With PET-OMat-S (machine-learned potential), we obtain for intermetallic Pd3AuIn (Cmcm, orthorhombic) a cell volume of 345.0 Å³ and a number of atoms in the cell of 20. With r2SCAN+rVV10, we obtain for K2TeOF4 (Cmcm, orthorhombic) a cell volume (Z = 4) of 537.3 Å³. With PET-OMAD-S+D3(BJ) (machine-learned potential), we obtain for K3BiAs6Se12 (P-3, trigonal) a cell volume of 558.1 Å³, a number of atoms in the cell of 22 and a volume per atom of 25.37 Å³. With PBEsol, we obtain for Zr3Si3N8 (R3, rhombohedral) a cell volume (hexagonal axes, 42 atoms) of 489.0 Å³.